At the r2SCAN+rVV10 with HSE06 band edges level, an oxygen vacancy (V_O) in Au2O(SeO3)2 (Pba2) (Wyckoff 2a, (x, y, z) = (0, 0, 0.69), μi fixed by the compound's decomposition products) shows a formation energy for EF in the middle of the band gap of 0.78 eV.

At the r2SCAN with HSE06 band edges level, K on Ge's site in zinc-blende GeSi (F-43m) (in the growth that favours it most) shows a formation energy for EF in the middle of the band gap of 5.14 eV.